Calculated properties

Compound, Symmetry, Theory, Energy of formation [eV per atom]
TiNb6In, Pm-3, r²SCAN, -0.05
ordered Sn0.8Ge0.2Te, I4, SevenNet-l3i5 (machine-learned potential), -0.25